Computed values

- CaSeO3 in P21/c: DFT-PBEsol cell volume 280.6 Å³, number of formula units Z 4, volume per atom 14.03 Å³
- HfTiO4 in P-4m2: AM05 cell volume 62.14 Å³, number of atoms in the cell 6
- chromium boride (CrB4) in Immm: WC cell volume 73.41 Å³, number of formula units Z 2, volume per atom 7.341 Å³
- Sc6Hf3C6Sb2 in P-31m: DFT (r2SCAN) cell volume 283.4 Å³, number of formula units Z 1
- lanthanum scandium selenide (LaSc3Se6) in Imm2: DFT-PBEsol cell volume (20 atoms) 498.1 Å³
- Sr2ZrTiO6 in P21/c: DFT (r2SCAN) cell volume 259.1 Å³, number of formula units Z 2
- ScInSb2Se6 in R3m: BEEF-vdW cell volume (hexagonal axes, Z = 3) 859.8 Å³, volume per atom 28.66 Å³
- copper magnesium oxide (Cu2MgO4) in I4_1/a: r2SCAN+U cell volume (28 atoms) 268.2 Å³
- Y-Cu-Sn compound YCuSn in P6_3mc: hybrid DFT (HSE06) cell volume (6 atoms) 129.8 Å³, volume per atom 21.64 Å³
- Cu3Ru2Ta2O12 in Pn-3: r2SCAN+U cell volume 413.1 Å³, number of atoms in the cell 38
- Be2GeSiN4 in I-42m: r2SCANh cell volume 138.6 Å³, number of formula units Z 2
- AlBSb2 in P-4m2: DFT-PBEsol cell volume (4 atoms) 93.34 Å³